DFT results

At the hybrid DFT (HSE06) level, CaMnTeO$_{6}$ in P312, No. 149 shows a calculated least direct gap of 4.46 eV, a density of 4.75 g/cm³ and an energy above competing phases of -70 meV/atom. At the DFT (r2SCAN) level, Ag$_{4}$OF in P2/m, No. 10 shows an electrons per atom (filled shells, Ag 4d) of 9.8, a band centre from the Fermi level (filled shells, Ag 4d) of -3.43 eV, an electrons per atom (filled shells, O 2p) of 5.1, a band centre from the Fermi level (filled shells, O 2p) of -2.63 eV, an electrons per atom (filled shells, F 2p) of 5.7 and a band centre from the Fermi level (filled shells, F 2p) of -4.95 eV.